Calculated properties

Crystal & Symmetry & Theory & Single-crystal elastic constant C44 [GPa] & Single-crystal elastic constant C55 [GPa] & Single-crystal elastic constant C66 [GPa] & Single-crystal elastic constant C15 [GPa] & Single-crystal elastic constant C25 [GPa] & Single-crystal elastic constant C35 [GPa] \\
\hline
monoclinic Sm₂SCl₄ & #15 & r2SCAN meta-GGA & 38.8 & 27.9 & 18.2 & 1.4 & 0.6 & -5.6 \\